orthorhombic CsMo2O8Sb (Pccm, no. 49)
functional: r²SCAN
volume of the conventional unit cell (24 atoms): 392.6 Å³

AlRe3 (Fm-3m)
functional: GGA-PBE
volume of the conventional unit cell: 233.0 Å³
number of formula units Z: 4

beta-Ti3Au (Pm-3n)
functional: r²SCAN
volume of the conventional unit cell: 131.4 Å³
number of formula units Z: 2

tetragonal Au2La2Sn (P4/mbm, no. 127)
functional: GGA-PBE
volume of the conventional unit cell: 270.5 Å³
number of atoms in the cell: 10
volume per atom: 27.05 Å³

tetragonal Cd2CsGaSe4 (I-42m, no. 121)
functional: TM
volume of the conventional unit cell (Z = 2): 455.8 Å³
volume per atom: 28.49 Å³

monoclinic BrGaSe (P21/m, no. 11)
functional: r2SCAN+D3(BJ)
volume of the conventional unit cell (Z = 2): 169.8 Å³

monoclinic B2FHMgO4 (P21/c, no. 14)
functional: HSE06+D3
volume of the conventional unit cell (36 atoms): 270.4 Å³

orthorhombic CrO4V (Imma, no. 74)
functional: r2SCAN+U
volume of the conventional unit cell: 242.6 Å³
number of formula units Z: 4
volume per atom: 10.11 Å³

rhombohedral C2EuO6Sr (R-3, no. 148)
functional: r2SCAN+rVV10
volume of the conventional unit cell (hexagonal axes): 423.6 Å³
number of formula units Z: 3

rhombohedral FNdO
functional: r²SCAN
volume of the conventional unit cell (hexagonal axes, 18 atoms): 268.7 Å³

blue gold (AuIn2)
functional: MACE-MPA-0 (machine-learned potential)
volume of the conventional unit cell: 300.2 Å³
number of formula units Z: 4

hexagonal Nb5Si3 (P63/mcm, no. 193)
functional: GGA-PBEsol
volume of the conventional unit cell (16 atoms): 254.7 Å³